First-principles data

monoclinic Ag4HgGe2S7 (space group Cc) | DFT (r2SCAN) | band gap Eg neglecting spin-orbit coupling (r2SCAN) 0.92 eV
cubic LaCu4Zn (space group F-43m) | DFT (r2SCAN) | volume-normalized absorption cross section of a small nanosphere in water (400–700 nm) 15 μm²/μm³ | volume-normalized absorption cross section of a small nanosphere in water (700–1350 nm) 4.3 μm²/μm³
monoclinic SrMoO4 (space group P21/c), hydrogen interstitial | DD-RSH-CAM | (+1/0) CTL above the VBM 5.30 eV | (+1/0) CTL below the CBM 2.41 eV | (0/−1) CTL above the VBM 6.74 eV | (0/−1) CTL below the CBM 0.97 eV
orthorhombic Ti2CuZn6 (space group Cmmm) | DFT (r2SCAN) | plasma frequency 2.99 eV | Fermi velocity vF (rms) 3.16 ×10⁵ m/s | ρ0λ product 19.9 ×10⁻¹⁶ Ω m² | lowest plasma frequency ωp 2.90 eV | maximum Drude plasma frequency 3.08 eV | electrical resistivity times electron mean free path (ρ·λ) for transport along the best axis 18.8 ×10⁻¹⁶ Ω m²
tetragonal NdGa2Al2 (space group I4/mmm) | DFT (r2SCAN) | worst-axis ρ0λ 15.7 ×10⁻¹⁶ Ω m²
Y3Pt2Si2 (space group Cmcm) | DFT (r2SCAN) | n(Y 4d) per atom summed over filled states 2.1 | yttrium 4d band centre (filled states only, Fermi level at zero) -2.47 eV | n(Pt 5d) per atom summed over filled states 8.9 | platinum 5d band centre (filled states only, Fermi level at zero) -4.04 eV | n(Si 3p) per atom summed over filled states 3.1 | silicon 3p band centre (filled states only, Fermi level at zero) -3.31 eV
(101)-oriented orthorhombic SmFe6Ga6 surface (space group Immm) | DFT (r2SCAN) | E_surf 1.59 J/m²
orthorhombic GeTa4Te4 (space group Pbam) | r2SCAN+rVV10 | weighted surface energy of the Wulff shape 0.23 J/m² | percentage area of the main crystallographic form in the equilibrium habit 55 % | flatness of the crystal's equilibrium form 1.07 | crystal elongation from the Wulff construction 7.35 | Wulff shape sphericity Ψ 0.63 | nanoparticle formation energy (size 5 nm) -0.345 eV atom⁻¹
trigonal SrRhGaO6 (space group P312) | PBEsol+DMFT | maximum dynamically screened moment of a d shell in the paramagnetic state 0.345 μ_B | maximum equal-time d-shell moment 1.616 μ_B
orthorhombic MnPt5Zn6 (space group Cmmm) | DFT (r2SCAN) | principal EFG component Vzz at the Mn site 6.08 ×10²¹ V/m² | Mn-site field-gradient asymmetry parameter 0.04 | Mn quadrupolar coupling magnitude 48.5 MHz | highest-frequency Mn NQR line 14.5 MHz
orthorhombic Ca6AuGa5 (space group Cmmm) | DFT (r2SCAN) | average QTAIM atomic volume of Ca 14.6 Å^3 | average QTAIM atomic volume of Au 36.0 Å^3 | average QTAIM atomic volume of Ga 33.2 Å^3
Li2HfF6 (space group P-31m) | DFT (r2SCAN) | calculated band-gap energy 8.30 eV